FeNb14Ta (#123) by DFT-r2SCAN → elastic modulus c11 252 GPa, elastic modulus c12 133 GPa, elastic modulus c13 133 GPa, elastic modulus c33 252 GPa, elastic modulus c44 19.5 GPa, elastic modulus c66 18.3 GPa